Calculated properties

orthorhombic RbGdMnTe3 (Cmcm) by r2SCAN+rVV10 => electron density-of-states effective mass 5.3 m₀, conduction-band effective DOS at room temperature 3.1e+20 cm^-3, energy offset of the next same-spin conduction band 0.00 eV, effective mass of a hole (m*_h) 1.4 m₀, valence-band density-of-states effective mass 2.0 m₀, VB effective density of states at room temperature 7e+19 cm^-3
triclinic MgGaAlTe2Se2 (P1) by r2SCAN+rVV10 => electron density-of-states effective mass 0.44 m₀, conduction-band effective DOS at room temperature 7.2e+18 cm^-3, energy difference between the first and second conduction bands 0.59 eV, effective mass of a hole (m*_h) 1.0 m₀, valence-band density-of-states effective mass 2.3 m₀, VB effective density of states at room temperature 9e+19 cm^-3
monoclinic CuScSe2 (P21/c) by r2SCAN meta-GGA => electron density-of-states effective mass 1.8 m₀, conduction-band effective DOS at room temperature 5.9e+19 cm^-3, energy difference between the first and second conduction bands 0.00 eV, effective mass of a hole (m*_h) 0.60 m₀, valence-band density-of-states effective mass 0.93 m₀, VB effective density of states at room temperature 2.3e+19 cm^-3
TlCdCl3 (Pnma) by r2SCAN+rVV10 => electron density-of-states effective mass 1.7 m₀, conduction-band effective DOS at room temperature 5.4e+19 cm^-3, energy difference between the first and second conduction bands 0.00 eV, effective mass of a hole (m*_h) 1.4 m₀, valence-band density-of-states effective mass 2.7 m₀, VB effective density of states at room temperature 1.1e+20 cm^-3
hexagonal CmHAt2 (P63/mmc) by r2SCAN+rVV10 => electron density-of-states effective mass 22 m₀, conduction-band effective DOS at room temperature 2.5e+21 cm^-3, energy offset of the next same-spin conduction band 0.00 eV, effective mass of a hole (m*_h) 1.1 m₀, valence-band density-of-states effective mass 1.7 m₀, VB effective density of states at room temperature 5.4e+19 cm^-3
tetragonal Ca4AsS2Br (I4/mmm) by r2SCAN+rVV10 => electron density-of-states effective mass 0.58 m₀, conduction-band effective DOS at room temperature 1.1e+19 cm^-3, energy difference between the first and second conduction bands 0.00 eV, effective mass of a hole (m*_h) 0.71 m₀, valence-band density-of-states effective mass 1.1 m₀, VB effective density of states at room temperature 3.1e+19 cm^-3
trigonal Rh3TeBr7 (P3m1) by r2SCAN+rVV10 => electron density-of-states effective mass 4.6 m₀, conduction-band effective DOS at room temperature 2.4e+20 cm^-3, energy difference between the first and second conduction bands 0.01 eV, effective mass of a hole (m*_h) 5.4 m₀, valence-band density-of-states effective mass 14 m₀, VB effective density of states at room temperature 1.4e+21 cm^-3
Li2Mn5O10 (P-1) by r2SCAN+U => electron density-of-states effective mass 5.9 m₀, conduction-band effective DOS at room temperature 3.6e+20 cm^-3, energy offset of the next same-spin conduction band 0.01 eV, effective mass of a hole (m*_h) 8.3 m₀, valence-band density-of-states effective mass 10 m₀, VB effective density of states at room temperature 8e+20 cm^-3
tetragonal KPaO2S (P4mm) by r2SCAN meta-GGA => electron density-of-states effective mass 8.5 m₀, conduction-band effective DOS at room temperature 6.3e+20 cm^-3, energy difference between the first and second conduction bands 0.04 eV, effective mass of a hole (m*_h) 1.3 m₀, valence-band density-of-states effective mass 2.1 m₀, VB effective density of states at room temperature 7.7e+19 cm^-3
AuSbCl6 (P-1) by r2SCAN+rVV10 => electron density-of-states effective mass 2.5 m₀, conduction-band effective DOS at room temperature 1e+20 cm^-3, energy difference between the first and second conduction bands 2.79 eV, effective mass of a hole (m*_h) 1.7 m₀, valence-band density-of-states effective mass 2.5 m₀, VB effective density of states at room temperature 9.9e+19 cm^-3
orthorhombic Cs2PdBr3F (Amm2) by r2SCAN+rVV10 => electron density-of-states effective mass 1.9 m₀, conduction-band effective DOS at room temperature 6.5e+19 cm^-3, energy difference between the first and second conduction bands 3.39 eV, effective mass of a hole (m*_h) 6.1 m₀, valence-band density-of-states effective mass 5.9 m₀, VB effective density of states at room temperature 3.6e+20 cm^-3
triclinic C4H20B20Te4 (P-1) by r2SCAN+rVV10 => electron density-of-states effective mass 2.5 m₀, conduction-band effective DOS at room temperature 9.7e+19 cm^-3, energy difference between the first and second conduction bands 0.17 eV, effective mass of a hole (m*_h) 4.0 m₀, valence-band density-of-states effective mass 4.2 m₀, VB effective density of states at room temperature 2.2e+20 cm^-3
monoclinic Ba2GeBi2 (P21/c) by r2SCAN+rVV10 => electron density-of-states effective mass 0.90 m₀, conduction-band effective DOS at room temperature 2.1e+19 cm^-3, energy difference between the first and second conduction bands 0.31 eV, effective mass of a hole (m*_h) 0.43 m₀, valence-band density-of-states effective mass 0.46 m₀, VB effective density of states at room temperature 7.7e+18 cm^-3
monoclinic PdGeS3 (C2/m) by r2SCAN+rVV10 => electron density-of-states effective mass 1.0 m₀, conduction-band effective DOS at room temperature 2.5e+19 cm^-3, energy difference between the first and second conduction bands 0.19 eV, effective mass of a hole (m*_h) 1.3 m₀, valence-band density-of-states effective mass 1.7 m₀, VB effective density of states at room temperature 5.5e+19 cm^-3
CuSbS2 (C2/c) by r2SCAN meta-GGA => electron density-of-states effective mass 1.5 m₀, conduction-band effective DOS at room temperature 4.6e+19 cm^-3, energy difference between the first and second conduction bands 0.11 eV, effective mass of a hole (m*_h) 2.0 m₀, valence-band density-of-states effective mass 5.9 m₀, VB effective density of states at room temperature 3.6e+20 cm^-3
4H-ZnS (P63mc) by r2SCAN meta-GGA => electron density-of-states effective mass 0.20 m₀, conduction-band effective DOS at room temperature 2.3e+18 cm^-3, energy difference between the first and second conduction bands 0.88 eV, effective mass of a hole (m*_h) 1.1 m₀, valence-band density-of-states effective mass 1.8 m₀, VB effective density of states at room temperature 6e+19 cm^-3 [measured: ZnS (phase not stated): hole mass = 0.59 m_e]
monoclinic Tl3La2HoSe6 (C2/m) by r2SCAN+rVV10 => electron density-of-states effective mass 1.5 m₀, conduction-band effective DOS at room temperature 4.6e+19 cm^-3, energy difference between the first and second conduction bands 0.23 eV, effective mass of a hole (m*_h) 0.34 m₀, valence-band density-of-states effective mass 0.35 m₀, VB effective density of states at room temperature 5.2e+18 cm^-3
trigonal TlFeIrO6 (P312) by r2SCAN+U => electron density-of-states effective mass 1.9 m₀, conduction-band effective DOS at room temperature 6.4e+19 cm^-3, energy offset of the next same-spin conduction band 0.23 eV, effective mass of a hole (m*_h) 2.5 m₀, valence-band density-of-states effective mass 2.2 m₀, VB effective density of states at room temperature 8.3e+19 cm^-3
triclinic C13H13NO3S (P-1) by r2SCAN+rVV10 => electron density-of-states effective mass 6.1 m₀, conduction-band effective DOS at room temperature 3.7e+20 cm^-3, energy difference between the first and second conduction bands 0.03 eV, effective mass of a hole (m*_h) 11 m₀, valence-band density-of-states effective mass 10 m₀, VB effective density of states at room temperature 8.1e+20 cm^-3
BaYCuSe3 (Cmcm) by r2SCAN+rVV10 => electron density-of-states effective mass 0.64 m₀, conduction-band effective DOS at room temperature 1.3e+19 cm^-3, energy difference between the first and second conduction bands 0.47 eV, effective mass of a hole (m*_h) 0.74 m₀, valence-band density-of-states effective mass 0.81 m₀, VB effective density of states at room temperature 1.8e+19 cm^-3
triclinic C22H16Ag4N14O12 (P-1) by r2SCAN+rVV10 => electron density-of-states effective mass 7.9 m₀, conduction-band effective DOS at room temperature 5.5e+20 cm^-3, energy difference between the first and second conduction bands 0.65 eV, effective mass of a hole (m*_h) 29 m₀, valence-band density-of-states effective mass 9.4 m₀, VB effective density of states at room temperature 7.2e+20 cm^-3
rhombohedral Pb4Eu3BiO14 (R-3m) by r2SCAN meta-GGA => electron density-of-states effective mass 3.2 m₀, conduction-band effective DOS at room temperature 1.4e+20 cm^-3, energy offset of the next same-spin conduction band 0.06 eV, exchange splitting between the conduction band minima of the two spin channels 1.28 eV, effective mass of a hole (m*_h) 1.9 m₀, valence-band density-of-states effective mass 1.4 m₀
orthorhombic Ga4CO4 (Cmc21) by r2SCAN meta-GGA => electron density-of-states effective mass 0.29 m₀, conduction-band effective DOS at room temperature 3.9e+18 cm^-3, energy difference between the first and second conduction bands 2.22 eV, effective mass of a hole (m*_h) 5.5 m₀, valence-band density-of-states effective mass 11 m₀, VB effective density of states at room temperature 9.4e+20 cm^-3
monoclinic Rb(NH3)2Br (C2/c) by r2SCAN+rVV10 => electron density-of-states effective mass 0.41 m₀, conduction-band effective DOS at room temperature 6.5e+18 cm^-3, energy difference between the first and second conduction bands 1.46 eV, effective mass of a hole (m*_h) 3.6 m₀, valence-band density-of-states effective mass 4.4 m₀, VB effective density of states at room temperature 2.3e+20 cm^-3